La4Sn2C (space group I4/mmm, #139) | DFT (r2SCAN) | interband contribution to ε_2 at 0.5 eV 28 | interband contribution to ε_2 at 0.75 eV 22 | interband contribution to ε_2 at 1 eV 19 | interband contribution to ε_2 at 1.25 eV 19 | interband contribution to ε_2 at 1.5 eV 17 | interband contribution to ε_2 at 2 eV 13
La3Pd3In2Sn (space group Amm2, #38) | DFT (r2SCAN) | interband contribution to ε_2 at 0.5 eV 39 | interband contribution to ε_2 at 0.75 eV 29 | interband contribution to ε_2 at 1 eV 27 | interband contribution to ε_2 at 1.25 eV 30 | interband contribution to ε_2 at 1.5 eV 30 | interband contribution to ε_2 at 2 eV 19
Ca5Sn2 (space group Cccm, #66) | DFT (r2SCAN) | interband contribution to ε_2 at 3 eV 11 | interband contribution to ε_2 at 5 eV 4.3
CaLa3Ag4 (space group P4/mmm, #123) | DFT (r2SCAN) | interband contribution to ε_2 at 3 eV 6.9 | interband contribution to ε_2 at 5 eV 6.6
Y10Ge3Sb3 (space group P-62m, #189) | DFT (r2SCAN) | interband contribution to ε_2 at 0.5 eV 36 | interband contribution to ε_2 at 0.75 eV 24 | interband contribution to ε_2 at 1 eV 15 | interband contribution to ε_2 at 1.25 eV 10 | interband contribution to ε_2 at 1.5 eV 16 | interband contribution to ε_2 at 2 eV 15
Mg8RhGe2 (space group C2/m, #12) | DFT (r2SCAN) | interband contribution to ε_2 at 0.5 eV 33 | interband contribution to ε_2 at 0.75 eV 24 | interband contribution to ε_2 at 1 eV 25 | interband contribution to ε_2 at 1.25 eV 34 | interband contribution to ε_2 at 1.5 eV 34 | interband contribution to ε_2 at 2 eV 30
MgTiAuZn (space group F-43m, #216) | DFT (r2SCAN) | interband contribution to ε_2 at 3 eV 9.0 | interband contribution to ε_2 at 5 eV 11
Sc2Pd5In (space group Pbam) | DFT (r2SCAN) | interband contribution to ε_2 at 0.5 eV 48 | interband contribution to ε_2 at 0.75 eV 24 | interband contribution to ε_2 at 1 eV 25 | interband contribution to ε_2 at 1.25 eV 30 | interband contribution to ε_2 at 1.5 eV 28 | interband contribution to ε_2 at 2 eV 28